Calculated properties

rVV10 gives a sheet of Sn2ZrS6 (P-31m) (1 layer thick) a cleaving energy of 0.3 J/m².

rVV10 predicts that a sheet of Bi2Sb2S3Se3 (Pmc21) (1 layer thick) has a cleaving energy of 0.6 J/m².

r2SCAN+D3(BJ) gives a sheet of HfSSe (P21/m) (2 layers) a cleaving energy of 0.3 J/m².

rVV10 gives a sheet of ScClI2 (C2/m) (1 layer thick) a cleaving energy of 0.2 J/m².

rVV10 predicts that a sheet of Sc2CF2 (P-3m1) (1 layer thick) has a cleaving energy of 0.5 J/m².

r2SCAN+D3(BJ) gives a sheet of At2Br (C2) (1 layer thick) a cleaving energy of 0.2 J/m².

rVV10 predicts that a sheet of ZrW2O8 (P-3m1) (1 layer) has a cleaving energy of 0.5 J/m².

MACE-MPA-0+D3(BJ) (machine-learned potential) predicts that a sheet of ThLi2Br6 (P-31m) (1 layer thick) has a cleaving energy of 0.2 J/m².

r2SCAN+rVV10 gives a sheet of hafnium molybdate (HfMo2O8) (P-3m1) (1 layer thick) a cleaving energy of 0.5 J/m².

rVV10 predicts that a sheet of GeSeTe (C2/m) (2-layer) has a cleaving energy of 0.5 J/m².

HSE06+D3 gives a sheet of Hf2S3Se (P-3m1) (2-layer) a cleaving energy of 0.3 J/m².